hybrid DFT (HSE06) run on Zn3Y6Si2Ge (C2/m) finished: cell volume V (24 atoms) = 530.7 Å³
PET-MAD-S 1.6 (machine-learned potential) run on sodium aluminum tetrafluoride (NaAlF4) (Cmcm) finished: volume of the unit cell = 283.5 Å³, number of atoms in the cell = 24
DFT (r2SCAN) run on GeN2 (I-4m2) finished: unit cell volume = 66.72 Å³, number of atoms in the cell = 6
DFT (r2SCAN) run on Zn31PbS32 (P-43m) finished: conventional cell volume = 1277 Å³, number of formula units Z = 1
hybrid DFT (HSE06) run on TiCu2MgS4 (I-4) finished: unit-cell volume = 316.9 Å³, number of atoms in the cell = 16
PET-OMat-S (machine-learned potential) run on YMn2Sb2 (P-3m1) finished: cell volume V = 122.0 Å³, number of atoms in the cell = 5
DFT (PBE) run on MgNi4In (F-43m) finished: conventional cell volume (24 atoms) = 326.4 Å³
MACE-MPA-0 (machine-learned potential) run on terbium oxide chloride (TbOCl) (P4/nmm) finished: unit-cell volume (6 atoms) = 103.1 Å³
DFT (PBEsol) run on HgPtSr2 (R3m) finished: volume of the conventional unit cell (hexagonal axes) = 417.7 Å³, number of formula units Z = 3
DFT (PBEsol) run on TlScS2 (R-3m) finished: cell volume (hexagonal axes) = 267.2 Å³, number of atoms in the cell = 12
hybrid DFT (HSE06) run on AuCu4Sc (F-43m) finished: volume of the conventional unit cell = 339.4 Å³, number of formula units Z = 4
EAM (force field) run on Cu3AgCo (R3m) finished: unit-cell volume (hexagonal axes) = 196.3 Å³, number of atoms in the cell = 15
optPBE-vdW run on CuRuTi4 (P4/mmm) finished: unit-cell volume (Z = 1) = 93.34 Å³
PET-MAD-S 1.6 (machine-learned potential) run on strontium zirconium trioxide (SrZrO3) (Cmcm) finished: cell volume V (40 atoms) = 555.6 Å³
DFT (r2SCAN) run on beta-tricalcium dinitride finished: volume of the conventional unit cell (hexagonal axes, 30 atoms) = 542.7 Å³
DFT (r2SCAN) run on NdRh2BeB (F222) finished: unit cell volume (40 atoms) = 623.2 Å³
DFT (r2SCAN) run on BeZnO2 (P41212) finished: volume of the unit cell = 149.3 Å³, number of formula units Z = 4
PET-MAD-S 1.6 (machine-learned potential) run on ZnHg3Se2Te2 (Pm) finished: unit cell volume = 245.6 Å³, number of formula units Z = 1, volume per atom = 30.70 Å³
DFT (PBE) run on NiAs-type titanium(II) telluride finished: unit cell volume = 85.48 Å³, number of formula units Z = 2
PET-OMAD-S (machine-learned potential) run on LiSr (Pm-3m) finished: volume of the conventional unit cell = 72.94 Å³, number of formula units Z = 1, volume per atom = 36.47 Å³
HSEsol run on PtIrMnMg (F-43m) (remark: not the ground state) finished: conventional cell volume = 231.6 Å³, number of formula units Z = 4
hybrid DFT (HSE06) run on bismuth orthoniobate (BiNbO4) (Cmc21) finished: unit cell volume = 333.7 Å³, number of atoms in the cell = 24, volume per atom = 13.90 Å³
DFT (r2SCAN) run on ZnLi (Pm-3m) finished: cell volume V = 28.59 Å³, number of formula units Z = 1
RPBE run on ordered Hf0.5Ti0.5O2 (I-4m2) finished: unit cell volume = 159.0 Å³, number of atoms in the cell = 12